Calculated properties

InMnF3 [#40]
functional: TASK
remark: not the ground state
magnetic moment per formula unit: 5.0 μB

(NH4)3KCu2Cl8·4H2O [#81]
functional: r²SCAN+rVV10
magnetic moment per formula unit: 2.00 μB

monoclinic Li3BN2
functional: DFT-r2SCAN
magnetic moment per formula unit: 0.00 μB

spinel V3O4
functional: DFT-r2SCAN
remark: the magnetic order is undecided
magnetic moment per formula unit: 0.00 μB

Cs3CdCl5 [#140]
functional: r²SCAN+rVV10
magnetic moment per formula unit: 0.00 μB

Mn2Fe3Al4 [#164]
functional: DFT-PBEsol
remark: the magnetic order is undecided
magnetic moment per formula unit: 0.00 μB

Ge2WF8 [#2]
functional: r²SCAN+U+rVV10
magnetic moment per formula unit: 0.00 μB

CuS2 [Pnma]
functional: r²SCAN+rVV10
magnetic moment per formula unit: 0.00 μB

CaMnFeP2 [#119]
functional: DFT-r2SCAN
magnetic moment per formula unit: 0.98 μB

Mn6S3SeTe2 [#8]
functional: DFT (LDA)
remark: another spin order may be lower
magnetic moment per formula unit: 28.52 μB

NiAg [#166]
functional: DFT (LDA)
magnetic moment per formula unit: 0.05 μB

RbRhNp2S4 [#63]
functional: DFT-r2SCAN
magnetic moment per formula unit: 6.83 μB

Li4Co3Ti2O9 [#12]
functional: r²SCAN+U
remark: the magnetic order is undecided
magnetic moment per formula unit: 9.0 μB

TiReS4 [P-6m2]
functional: PBE+D3(BJ)
magnetic moment per formula unit: 0.49 μB

antiperovskite Mn3PdN
functional: DFT-PBEsol
remark: not the ground state
magnetic moment per formula unit: 8.68 μB

LiMnSb [#129]
functional: DFT-HSE06
remark: not the ground state
magnetic moment per formula unit: 5.00 μB

CaVS3 [#62]
functional: HSEsol
remark: another spin order may be lower
magnetic moment per formula unit: 1.00 μB

GeH4 [#71]
functional: r²SCAN+D4
magnetic moment per formula unit: 0.00 μB

CuMnGaSeS2 [P1]
functional: DFT-PBEsol
remark: not the ground state
magnetic moment per formula unit: 5.00 μB

Mg5Al2Te8 [#119]
functional: r²SCAN+rVV10
magnetic moment per formula unit: 0.00 μB

CoNi [R-3m]
functional: DFT-r2SCAN
magnetic moment per formula unit: 2.55 μB

Sr4Ru3O10 [#64]
functional: DFT-r2SCAN
remark: the magnetic order is undecided
magnetic moment per formula unit: 6.00 μB

HfIr7N16 [#1]
functional: DFT-r2SCAN
magnetic moment per formula unit: 0.00 μB

BaCu2FeS4 [#121]
functional: DFT-PBEsol
remark: another spin order may be lower
magnetic moment per formula unit: 3.94 μB